| Compound | Symmetry | Functional | Mean longitudinal polar phonon [meV] |
|---|---|---|---|
| rhombohedral Bi2Se3 | R-3m | r²SCAN+rVV10 and r²SCAN | 19 |
| K₂PdP₂ | Cmcm | r²SCAN+rVV10 and r²SCAN | 19 |
| BaAgCuS₂ | Cmme | r2SCAN | 23 |
| BaMg₂S₃ | Immm | r2SCAN | 35 |